compound, symmetry, method, result
Nb₂Se₃, P2₁/m, r2SCAN+rVV10, volume of the unit cell 202.6 Å³; number of formula units Z 2; volume per atom 20.26 Å³
CsKPdSi2, P-6m2, vdW-DF-C09, volume of the unit cell 194.2 Å³; number of formula units Z 1; volume per atom 38.85 Å³
CuAu₅As₂, I4/mmm, DFT (r2SCAN), volume of the unit cell 451.0 Å³; number of atoms in the cell 16; volume per atom 28.19 Å³
NiSi2, P-3m1, DFT (PBEsol), volume of the unit cell (Z = 1) 37.23 Å³; volume per atom 12.41 Å³
TaAu₇, Im3̄m, DFT (PBE), volume of the unit cell (16 atoms) 287.1 Å³; volume per atom 17.95 Å³
LiAg₃O₂, Amm2, MACE-MPA-0 (machine-learned potential), volume of the unit cell 176.5 Å³; number of formula units Z 2
AuTaO₄, C2/c, DFT (r2SCAN), volume of the unit cell 403.7 Å³; number of formula units Z 4
Ti₂SnSSe₅, P3m1, HSE06+D3(BJ), volume of the unit cell (Z = 1) 193.3 Å³
HfTaIr₂, Pm, DFT (r2SCAN), volume of the unit cell 68.33 Å³; number of atoms in the cell 4
ilmenite-type NiMnO₃, R3̄, hybrid DFT (HSE06), "volume of the unit cell (hexagonal axes, Z = 6) 281.4 Å³; volume per atom 9.380 Å³"
RhIrSe6, P-1, DFT (r2SCAN), volume of the unit cell (Z = 1) 165.1 Å³
YI3, C2/m, PBE+D3(BJ), volume of the unit cell (Z = 4) 666.8 Å³